First-principles data

[r2SCAN+rVV10 with HSE06 band edges] BeO(11-20) [P6_3mc] deposited on Si2N2O(010) [Cmc2_1]: band offset VBM(BeO) − VBM(Si2N2O) = -1.87 eV, band offset CBM(BeO) − CBM(Si2N2O) = 1.07 eV
[r2SCAN+rVV10 with HSE06 band edges] B(11-20) [R-3m] deposited on GeO2(10-11) [P3_121]: band offset VBM(B) − VBM(GeO2) = 5.36 eV, band offset CBM(B) − CBM(GeO2) = 1.98 eV
[r2SCAN+rVV10 with HSE06 band edges] YCuO2(11-20) [P6_3/mmc] deposited on TaBO4(100) [I4_1/amd]: band offset VBM(YCuO2) − VBM(TaBO4) = 2.40 eV, band offset CBM(YCuO2) − CBM(TaBO4) = 1.03 eV
[r2SCAN+rVV10 with HSE06 band edges] PtAs2(100) [Pa-3] deposited on Zn2SnO4(001) [Imma] [spinel (100)]: band offset VBM(PtAs2) − VBM(Zn2SnO4) = 2.21 eV
[r2SCAN+rVV10 with HSE06 band edges] InGaP2(112) [P-4m2] [zincblende (110)] deposited on RbLaSe2(10-14) [R-3m]: band offset VBM(InGaP2) − VBM(RbLaSe2) = 0.676 eV, band offset CBM(InGaP2) − CBM(RbLaSe2) = -0.414 eV
[r2SCAN+rVV10 with dielectric-dependent hybrid r2SCAN band edges] SiGe(110) [F-43m] deposited on AlP(110) [F-43m] (remark: not checked against measurements): band offset VBM(SiGe) − VBM(AlP) = 1.74 eV
[r2SCAN+rVV10 with HSE06 band edges] RbN3(112) [I4/mcm] deposited on CaZrO3(010) [Pnma]: band offset VBM(RbN3) − VBM(CaZrO3) = -0.0293 eV, band offset CBM(RbN3) − CBM(CaZrO3) = -0.103 eV
[r2SCAN+rVV10 with HSE06 band edges] Pbam Bi2Al4O9(001) on P-43m Cu3NbSe4(100): band offset VBM(Bi2Al4O9) − VBM(Cu3NbSe4) = -1.33 eV, band offset CBM(Bi2Al4O9) − CBM(Cu3NbSe4) = 0.386 eV
[r2SCAN+rVV10 with HSE06 band edges] P63mc BeO(11-20) on F-43m BAs(110): band offset VBM(BeO) − VBM(BAs) = -4.47 eV, band offset CBM(BeO) − CBM(BAs) = 3.37 eV
[r2SCAN+rVV10 with HSE06 band edges] InGaAs2(100) [P-4m2] [zincblende (110)] deposited on Th3P4(110) [I-43d]: band offset VBM(InGaAs2) − VBM(Th3P4) = 0.12 eV, band offset CBM(InGaAs2) − CBM(Th3P4) = 0.13 eV
[r2SCAN+rVV10 with HSE06 band edges] P-3m1 ZrSe2(0001) on Pm-3m CsHgF3(100): band offset VBM(ZrSe2) − VBM(CsHgF3) = 0.27 eV, band offset CBM(ZrSe2) − CBM(CsHgF3) = -1.22 eV
[r2SCAN+rVV10 with HSE06 band edges] MoO3(100) [Pnma] deposited on La2Zr2O7(110) [Fd-3m]: band offset VBM(MoO3) − VBM(La2Zr2O7) = -1.87 eV, band offset CBM(MoO3) − CBM(La2Zr2O7) = -4.21 eV
[r2SCAN+rVV10 with HSE06 band edges] IrAs3(110) [Im-3] deposited on CuInSe2(110) [I-42d]: band offset VBM(IrAs3) − VBM(CuInSe2) = 1.01 eV, band offset CBM(IrAs3) − CBM(CuInSe2) = 0.993 eV
[r2SCAN+rVV10 with HSE06 band edges] Ga7Te10(01-12) [R32] deposited on SrZrO3(001) [Pnma]: band offset VBM(Ga7Te10) − VBM(SrZrO3) = 2.88 eV, band offset CBM(Ga7Te10) − CBM(SrZrO3) = -0.93 eV
[r2SCAN+rVV10 with HSE06 band edges] Fm-3m PbF2(111) on Pnma BaBr2(001): band offset VBM(PbF2) − VBM(BaBr2) = -0.81 eV
[r2SCAN+rVV10 with HSE06 band edges] P-4m2 InGaSb2(100) [zincblende (110)] on F-43m GaP(110): band offset VBM(InGaSb2) − VBM(GaP) = 0.95 eV, band offset CBM(InGaSb2) − CBM(GaP) = -1.15 eV
[r2SCAN+rVV10 with HSE06 band edges] ScF3(100) [Pm-3m] deposited on AlP(100) [F-43m], lattice match 2: band offset VBM(ScF3) − VBM(AlP) = -5.04 eV, band offset CBM(ScF3) − CBM(AlP) = 1.49 eV
[r2SCAN+rVV10 with HSE06 band edges] MgGeN2(010) [Pna2_1] deposited on InN(10-10) [P6_3mc]: band offset VBM(MgGeN2) − VBM(InN) = -1.33 eV, band offset CBM(MgGeN2) − CBM(InN) = 2.15 eV
[r2SCAN+rVV10 with HSE06 band edges] P-4m2 HgCdTe2(100) [zincblende (110)] on I41/a BaAu2O4(112): band offset VBM(HgCdTe2) − VBM(BaAu2O4) = 1.38 eV, band offset CBM(HgCdTe2) − CBM(BaAu2O4) = -1.20 eV
[r2SCAN+rVV10 with HSE06 band edges] BeTe(110) [F-43m] deposited on Ca2SnO4(101) [Pbam]: band offset VBM(BeTe) − VBM(Ca2SnO4) = 2.83 eV, band offset CBM(BeTe) − CBM(Ca2SnO4) = 0.74 eV
[r2SCAN+rVV10 with HSE06 band edges] Ar(100) [Fm-3m] deposited on 4H SiC(11-20): band offset VBM(Ar) − VBM(SiC) = -4.76 eV, band offset CBM(Ar) − CBM(SiC) = 2.51 eV
[r2SCAN+rVV10 with HSE06 band edges] La2O2Te(103) [I4/mmm] deposited on CaBr2(100) [Pnnm]: band offset VBM(La2O2Te) − VBM(CaBr2) = 2.79 eV, band offset CBM(La2O2Te) − CBM(CaBr2) = -0.482 eV
[r2SCAN+rVV10 with HSE06 band edges] Cmcm SnSe(111) on F-43m ScPtSb(110): band offset VBM(SnSe) − VBM(ScPtSb) = -0.55 eV, band offset CBM(SnSe) − CBM(ScPtSb) = -0.84 eV
[DFT-HSE06] F-43m InAs(110) on I-42d AgGaTe2(110) (remark: not checked against measurements): band offset VBM(InAs) − VBM(AgGaTe2) = -0.10 eV, band offset CBM(InAs) − CBM(AgGaTe2) = -0.88 eV
[r2SCAN+rVV10 with HSE06 band edges] ZrGeO4(103) [I4_1/a] deposited on RuAl2(111) [Fddd]: band offset VBM(ZrGeO4) − VBM(RuAl2) = -4.14 eV, band offset CBM(ZrGeO4) − CBM(RuAl2) = 1.09 eV
[r2SCAN+rVV10 with HSE06 band edges] Nb2O5(100) [C2/c] deposited on GeSb2Te4(0001) [R-3m]: band offset VBM(Nb2O5) − VBM(GeSb2Te4) = -3.82 eV
[r2SCAN+rVV10 with HSE06 band edges] F-43m BeS(110) on F-43m LiZnN(110): band offset VBM(BeS) − VBM(LiZnN) = -0.450 eV, band offset CBM(BeS) − CBM(LiZnN) = 1.73 eV
[r2SCAN+rVV10 with HSE06 band edges] ZrCoBi(110) [F-43m] deposited on La2Hf2O7(110) [Fd-3m]: band offset VBM(ZrCoBi) − VBM(La2Hf2O7) = 3.43 eV, band offset CBM(ZrCoBi) − CBM(La2Hf2O7) = -1.17 eV
[r2SCAN+rVV10 with HSE06 band edges] Fd-3m Ge(110) on F-43m AlP(110): band offset VBM(Ge) − VBM(AlP) = 1.96 eV, band offset CBM(Ge) − CBM(AlP) = 0.362 eV
[r2SCAN+rVV10 with HSE06 band edges] Fm-3m CaF2(110) on Cmc21 Bi2GeO5(100): band offset VBM(CaF2) − VBM(Bi2GeO5) = -2.59 eV, band offset CBM(CaF2) − CBM(Bi2GeO5) = 3.37 eV
[r2SCAN+rVV10 with HSE06 band edges] La2TiO5(001) [Pnma] deposited on CuInS2(110) [I-42d]: band offset VBM(La2TiO5) − VBM(CuInS2) = -2.46 eV, band offset CBM(La2TiO5) − CBM(CuInS2) = 1.45 eV
[r2SCAN+rVV10 with HSE06 band edges] Ga2O3(100) [C2/m] deposited on SiS2(100) [Ibam]: band offset VBM(Ga2O3) − VBM(SiS2) = -0.75 eV, band offset CBM(Ga2O3) − CBM(SiS2) = -0.46 eV